Cmcm V2B3(111) on Fm-3m CoSi2(111) / r²SCAN+rVV10 / work of separation: 3.13 J/m² / shortest distance across: 1.98 Å / contact potential: -0.44 eV
I4mm Pb2ZrTiO6(110) [perovskite (100)] on Ibam SiSe2(010) / r²SCAN+rVV10 / work of separation: 0.391 J/m² / shortest distance across: 2.95 Å / interface dipole: 0.869 eV
F-43m BP(100) on P3121 Te(10-10) / r²SCAN+rVV10 / work of separation: 1.84 J/m² / shortest distance across: 2.26 Å / interface dipole: 0.356 eV
film of LaVO₄(010) (P2₁/c) on CdGeAs₂(110) (I4̄2d) / r²SCAN+rVV10 / work of separation: 0.74 J/m² / shortest distance across: 1.90 Å / interface dipole: -0.98 eV
film of AgGaSe₂(110) (I4̄2d) on GeS(100) (Pnma) / r²SCAN+rVV10 / work of separation: 0.29 J/m² / shortest distance across: 2.68 Å / interface dipole: 0.38 eV
film of Ca₂Si(001) (Pnma) on Ca₂Ge(001) (Pnma) / r²SCAN+rVV10 / work of separation: 1.67 J/m² / shortest distance across: 2.97 Å / interface dipole: -0.0433 eV
R-3c AlF3(10-14) on Amm2 BaTiO3(010) / r²SCAN+rVV10 / work of separation: 1.34 J/m² / shortest distance across: 1.82 Å / interface dipole: 3.23 eV
P-3m1 La2O2Se(01-11) on Pm-3m SrTiO3(100) / r²SCAN+rVV10 / work of separation: 1.37 J/m² / shortest distance across: 1.97 Å / interface dipole: -0.58 eV
I4mm BaSrTi2O6(100) [perovskite (110)] on F-43m HoNiSb(110) / r²SCAN+rVV10 / work of separation: 1.69 J/m² / shortest distance across: 2.00 Å / interface dipole: 0.156 eV
film of TlBiTe₂(0001) (R3̄m) on Al₂O₃(0001) (R3̄c) / r²SCAN+rVV10 / work of separation: 0.720 J/m² / shortest distance across: 2.54 Å / interface dipole: -1.13 eV
I4/mmm Bi2O2Te(103) on P-4m2 CdZnTe2(112) [zincblende (110)] / r²SCAN+rVV10 / work of separation: 0.55 J/m² / shortest distance across: 1.96 Å
Sn(100)/caesium chloride-structured RuSi(110) / r²SCAN+rVV10 / work of separation: 1.71 J/m² / work of adhesion (at most twice the metal's surface energy): 1.19 J/m² / contact angle: 0 degrees / spacing: 2.61 Å
film of LaOF(100) (P4/nmm) on CoF₂(100) (P4₂/mnm) / r²SCAN+rVV10 / work of separation: 1.11 J/m² / shortest distance across: 1.85 Å / interface dipole: -2.02 eV
Cmcm LaRh(010) on Pmmn Cu3Sn(001) / r²SCAN+rVV10 / work of separation: 2.28 J/m² / shortest distance across: 2.68 Å / contact potential: -1.77 eV
film of Nb(111) (Im3̄m) on La₂O₂Se(0001) (P3̄m1) / r²SCAN+rVV10 (remark: this method failed a lab check: work of separation) / work of separation: 1.81 J/m²
film of KO(111) (Cmce) on ScNbO₄(010) (P2/c) / r²SCAN+rVV10 / work of separation: 0.542 J/m² / shortest distance across: 1.95 Å / interface dipole: -2.35 eV